{"formula": "InAlAc2Te4", "sg": "Pm, #6", "xc": "GGA-PBEsol", "enthalpy of formation [eV/atom]": -1.04}
{"formula": "CaNi2Sb", "sg": "R-3m", "xc": "r²SCAN", "closest Ni–Sb contact distance [Å]": 2.50, "closest Ca–Ni contact distance [Å]": 2.81}
{"formula": "Ga7Cu3", "sg": "Im-3m, #229", "xc": "r²SCAN", "remark": "metallic, and in good metals electrons carry most of the heat", "ratio of bulk to shear moduli (K/G)": 3.23, "longitudinal sound velocity [km s⁻¹]": 4.14, "S-wave velocity VS [km s⁻¹]": 1.94, "mean acoustic wave velocity [km s⁻¹]": 2.18, "characteristic Debye temperature Θ [K]": 259, "minimum lattice thermal conductivity [W/(m K)]": 0.71}
{"formula": "Nb5Zr", "sg": "Cmmm, #65", "xc": "r²SCAN", "remark": "metallic, and in good metals electrons carry most of the heat", "ratio of bulk to shear moduli (K/G)": 6.15, "longitudinal sound velocity [km s⁻¹]": 4.77, "S-wave velocity VS [km s⁻¹]": 1.74, "mean acoustic wave velocity [km s⁻¹]": 1.98, "characteristic Debye temperature Θ [K]": 222, "minimum lattice thermal conductivity [W/(m K)]": 0.65}